tetragonal TiNi₅Al₄ [#123] was studied in r2SCAN, where its worst-axis resistivity scaling figure of merit ρ0 × λ equals 11.3 ×10⁻¹⁶ Ω m².
Within r2SCAN, orthorhombic MgRh₂In₂ [#74] is found to have a worst-axis resistivity scaling figure of merit ρ0 × λ of 22.7 ×10⁻¹⁶ Ω m².
Within r2SCAN, tetragonal Ba₂Ag₃Ga₄Al [#115] is found to have a worst-axis resistivity scaling figure of merit ρ0 × λ of 35.3 ×10⁻¹⁶ Ω m².
hexagonal Ca₃AgSn₃Bi₂ [#189] was studied in r²SCAN+rVV10, where its worst-axis resistivity scaling figure of merit ρ0 × λ equals 23.5 ×10⁻¹⁶ Ω m².
trigonal Sc₃P₂S [#164] was studied in r2SCAN, where its worst-axis resistivity scaling figure of merit ρ0 × λ equals 31.6 ×10⁻¹⁶ Ω m².
tetragonal Ba₂Sr₄Sb₃O₂ [#139] was studied in r²SCAN+rVV10, where its worst-axis resistivity scaling figure of merit ρ0 × λ equals 336 ×10⁻¹⁶ Ω m².
Within r2SCAN, Sc3Au9Zn2 [Immm] is found to have a worst-axis resistivity scaling figure of merit ρ0 × λ of 20.9 ×10⁻¹⁶ Ω m².
Within r2SCAN, hexagonal Zr₂Ta₃Ru [#194] is found to have a worst-axis resistivity scaling figure of merit ρ0 × λ of 25.1 ×10⁻¹⁶ Ω m².
Within r2SCAN, tetragonal Mg₅ZnIn₂ [#139] is found to have a worst-axis resistivity scaling figure of merit ρ0 × λ of 13.4 ×10⁻¹⁶ Ω m².
Within r2SCAN, tetragonal WFe₅Al₂ [#139] is found to have a worst-axis resistivity scaling figure of merit ρ0 × λ of 25.0 ×10⁻¹⁶ Ω m².
Mg2MnPt9 [P4/mmm] was studied in r2SCAN, where its worst-axis resistivity scaling figure of merit ρ0 × λ equals 10.8 ×10⁻¹⁶ Ω m² and its spin polarization of the current equals -6 %.
Within r2SCAN, orthorhombic Pt₂CuB [#63] is found to have a worst-axis resistivity scaling figure of merit ρ0 × λ of 19.9 ×10⁻¹⁶ Ω m².
tetragonal Pd₈Sn [#139] was studied in r2SCAN, where its worst-axis resistivity scaling figure of merit ρ0 × λ equals 9.03 ×10⁻¹⁶ Ω m².
monoclinic Sc₂Ni₂Cu [#15] was studied in r2SCAN, where its worst-axis resistivity scaling figure of merit ρ0 × λ equals 32.3 ×10⁻¹⁶ Ω m².
hexagonal Sc₄GaN₂S [#187] was studied in r2SCAN, where its worst-axis resistivity scaling figure of merit ρ0 × λ equals 174 ×10⁻¹⁶ Ω m².
tetragonal Ba₂PdAg₃In₄ [#115] was studied in r2SCAN, where its worst-axis resistivity scaling figure of merit ρ0 × λ equals 25.1 ×10⁻¹⁶ Ω m².
monoclinic HfZr₆Rh₂ [#12] was studied in r2SCAN, where its worst-axis resistivity scaling figure of merit ρ0 × λ equals 22.3 ×10⁻¹⁶ Ω m².
Within r2SCAN, LaRhIn3 [Pnma] is found to have a worst-axis resistivity scaling figure of merit ρ0 × λ of 39.9 ×10⁻¹⁶ Ω m².
monoclinic BaAu₂In₅ [#12] was studied in r2SCAN, where its worst-axis resistivity scaling figure of merit ρ0 × λ equals 23.7 ×10⁻¹⁶ Ω m².
tetragonal Mg₄Pd₅Au₄ [#87] was studied in r2SCAN, where its worst-axis resistivity scaling figure of merit ρ0 × λ equals 14.7 ×10⁻¹⁶ Ω m².
monoclinic Sc₆Sb₂As₃Te [#12] was studied in r2SCAN, where its worst-axis resistivity scaling figure of merit ρ0 × λ equals 39.2 ×10⁻¹⁶ Ω m².
MgGa9Al2 [P6/mmm] was studied in r2SCAN, where its worst-axis resistivity scaling figure of merit ρ0 × λ equals 8.65 ×10⁻¹⁶ Ω m².
orthorhombic TaVMo₆ [#65] was studied in r2SCAN, where its worst-axis resistivity scaling figure of merit ρ0 × λ equals 9.25 ×10⁻¹⁶ Ω m².
BaCa2LaIn4 [R-3m] was studied in r2SCAN, where its worst-axis resistivity scaling figure of merit ρ0 × λ equals 20.1 ×10⁻¹⁶ Ω m².